Computed values

vertical HfS3/PtSTe heterostructure of monolayers; r²SCAN+rVV10; interlayer adhesion energy 16.3 meV/Å²; interlayer spacing 3.59 Å; interlayer dipole step 0.0221 eV
AgScPo2 (space group P-3m1); r²SCAN+rVV10; formation energy from the elements -0.66 eV per atom